{"formula": "tetragonal potassium hexabromorhenate", "sg": "I4/m, tetragonal", "xc": "r2SCAN+rVV10", "magnetic moment [μB/formula unit]": 0.00}
{"formula": "tetragonal Co2NiCu", "sg": "I4/mmm, tetragonal", "xc": "SCAN", "remark": "another spin order may be lower", "magnetic moment per formula unit [μB]": 4.28}
{"formula": "triclinic CsCa3BiTi3Ta2O16", "sg": "P-1, triclinic", "xc": "DFT-r2SCAN", "total spin moment [μB per formula unit]": 0.00}
{"formula": "cubic Mo4GaSe8", "sg": "F-43m, cubic", "xc": "DFT-PBEsol", "remark": "another spin order may be lower", "total spin moment [μB/formula unit]": 0.82}
{"formula": "orthorhombic Sm3Pt4Al4", "sg": "Immm, orthorhombic", "xc": "DFT-PBE", "remark": "4f moments left out", "net magnetic moment [μB/formula unit]": 0.00}
{"formula": "rhombohedral ScFeCr2O6", "sg": "R3, rhombohedral", "xc": "DFT-r2SCAN", "remark": "not the ground state", "total spin moment per formula unit [μB]": 11.00}
{"formula": "tetragonal Rb2TiPdAs2", "sg": "P-4m2, tetragonal", "xc": "r2SCAN+rVV10", "magnetic moment per formula unit [μB]": 0.00}
{"formula": "B2 PdMn", "sg": "Pm-3m", "xc": "DFT (LDA)", "net magnetic moment [μB per formula unit]": 0.00}
{"formula": "tetragonal CsRhAgAs", "sg": "P4/nmm, tetragonal", "xc": "DFT-r2SCAN", "magnetic moment [μB/formula unit]": 0.00}
{"formula": "PbSnS2", "sg": "Pmc21", "xc": "vdW-DF3-opt2", "total magnetic moment [μB per formula unit]": 0.00}
{"formula": "triclinic Sr15Cu8InIr8O48", "sg": "P1, triclinic", "xc": "r2SCAN+U", "remark": "the magnetic order is undecided", "total spin moment per formula unit [μB]": 0.00}
{"formula": "monoclinic PbNb8O21", "sg": "P2/c, monoclinic", "xc": "DFT-r2SCAN", "magnetic moment [μB/formula unit]": 0.00}
{"formula": "tetragonal Cs2KMnF6", "sg": "I4/mmm, tetragonal", "xc": "r2SCAN+U+rVV10", "remark": "the magnetic order is undecided", "magnetic moment per formula unit [μB]": 4.0}
{"formula": "AgCrSe2", "sg": "R-3m", "xc": "revPBE", "remark": "other calculations of this phase find no net moment", "net magnetic moment [μB per formula unit]": 3.01}
{"formula": "cubic TiRuIr6", "sg": "Fm-3m, cubic", "xc": "DFT-r2SCAN", "total spin moment [μB per formula unit]": 0.00}
{"formula": "Ca2FeAl2O6", "sg": "P1", "xc": "DFT-r2SCAN", "remark": "another spin order may be lower", "net magnetic moment [μB per formula unit]": 3.76}
{"formula": "SrZn4O5", "sg": "P3m1", "xc": "r2SCAN+rVV10", "total magnetic moment [μB per formula unit]": 0.00}
{"formula": "chalcopyrite InAlAs2", "sg": "I-42d", "xc": "r2SCANh", "total spin moment per formula unit [μB]": 0.00}
{"formula": "Heusler MnNi2Sb", "sg": "Fm-3m", "xc": "DFT-r2SCAN", "net magnetic moment [μB/formula unit]": 4.26}
{"formula": "hexagonal CrNiAg4", "sg": "P6222, hexagonal", "xc": "DFT-PBE", "remark": "another spin order may be lower", "magnetic moment [μB/formula unit]": 4.00}
{"formula": "MgBe2S3", "sg": "Cmc21", "xc": "HSEsol", "total spin moment [μB/formula unit]": 0.00}
{"formula": "orthorhombic tungsten ditelluride", "sg": "Pmn21, orthorhombic", "xc": "AM05", "remark": "it relaxed far from the starting structure", "magnetic moment per formula unit [μB]": 0.00}
{"formula": "monoclinic LiLuS2", "sg": "C2, monoclinic", "xc": "DFT-r2SCAN", "total spin moment [μB/formula unit]": 0.00}
{"formula": "rhombohedral Bi3SbSe6", "sg": "R3m, rhombohedral", "xc": "HSE06+D3", "magnetic moment per formula unit [μB]": 0.00}
{"formula": "monoclinic Ag2CrInO4", "sg": "C2/m, monoclinic", "xc": "TM", "remark": "not the ground state", "total spin moment [μB/formula unit]": 0.00}
{"formula": "orthorhombic Rb3In2Bi3", "sg": "Cmcm, orthorhombic", "xc": "r2SCAN+rVV10", "total magnetic moment [μB per formula unit]": 0.00}
{"formula": "normal spinel magnesium orthotitanate", "sg": "Fd-3m, cubic", "xc": "DFT-r2SCAN", "total spin moment [μB per formula unit]": 0.00}
{"formula": "tetragonal Y3AsTe2", "sg": "I4/mmm, tetragonal", "xc": "DFT-r2SCAN", "total magnetic moment [μB/formula unit]": 0.00}
{"formula": "orthorhombic VNiSi2", "sg": "Cmmm, orthorhombic", "xc": "DFT-r2SCAN", "net magnetic moment [μB per formula unit]": 0.00}
{"formula": "monoclinic Cr2AlInSe6", "sg": "Cm, monoclinic", "xc": "HSE12s", "remark": "another spin order may be lower", "magnetic moment [μB per formula unit]": 6.0}
{"formula": "monoclinic Ba15Ti24SnO64", "sg": "Cm, monoclinic", "xc": "DFT-r2SCAN", "total spin moment [μB per formula unit]": 0.00}
{"formula": "monoclinic NaCr3Se5", "sg": "Cm, monoclinic", "xc": "DFT-PBE", "net magnetic moment [μB per formula unit]": 9.0}